Computed values

| Formula | Space group | Functional | Remark | Result |
|---|---|---|---|---|
| MgInZr8Cu2 | I4/mmm | HISS | - | cell volume 509.8 Å³; number of atoms in the cell 24 |
| Ga3AlPAs3 | R3m | PBEsol | - | unit-cell volume (hexagonal axes) 529.3 Å³; number of formula units Z 3 |
| double perovskite strontium aluminum tantalate | - | PET-OMat-S (machine-learned potential) | - | cell volume (Z = 4) 485.8 Å³; volume per atom 12.15 Å³ |
| SbTe5SI3 | P21/m | r2SCAN+D4 | - | unit cell volume (20 atoms) 741.4 Å³ |
| Co2NiCu2 | Immm | EAM (force field) | - | volume of the conventional unit cell 113.4 Å³; number of atoms in the cell 10 |
| TeSe | P2 | PET-OMAD-S+D3(BJ) (machine-learned potential) | doubtful: it relaxed to a cell whose proportions differ from the given one's by over 8% | cell volume V 156.9 Å³; number of formula units Z 3; volume per atom 26.15 Å³ |
| Ge2SiS6 | Pna21 | r2SCAN+rVV10 | - | volume of the unit cell (36 atoms) 811.4 Å³; volume per atom 22.54 Å³ |
| MgZnO2 | P4/mmm | LDA | - | unit cell volume 37.59 Å³; number of atoms in the cell 4; volume per atom 9.398 Å³ |
| Cs2KBiCl6 | P21/c | r2SCAN+rVV10 | - | unit cell volume (20 atoms) 692.2 Å³ |
| ScB3N4 | Imm2 | LDA | - | unit-cell volume 158.2 Å³; number of formula units Z 2 |
| La4N3HF2 | Pm | PBEsol | - | volume of the conventional unit cell (Z = 1) 169.1 Å³; volume per atom 16.91 Å³ |
| YHg | Pm-3m | PBEsol | doubtful | unit-cell volume (2 atoms) 49.27 Å³; volume per atom 24.63 Å³ |
| Hf2TaTiN2 | Amm2 | r2SCAN+D3(BJ) | - | unit cell volume 167.1 Å³; number of formula units Z 2 |
| CsCdP | Cmce | r2SCAN+rVV10 | - | unit cell volume 810.2 Å³; number of formula units Z 8 |
| Al4TeSeS2 | P3m1 | rVV10 | - | volume of the unit cell (8 atoms) 203.2 Å³ |
| PtNiGe2 | Pmc21 | PBE | - | volume of the conventional unit cell (Z = 2) 122.4 Å³ |